Simulation summary

| crystal | symmetry | theory | result |
|---|---|---|---|
| BaTaN2 | R-3m, rhombohedral | PET-OMat-S (machine-learned potential) | conventional cell volume (hexagonal axes) 177.7 Å³; number of formula units Z 3; volume per atom 14.81 Å³ |
| Rb(AsF3)(BF4) | P213 | DFT (r2SCAN) | unit cell volume (40 atoms) 650.8 Å³ |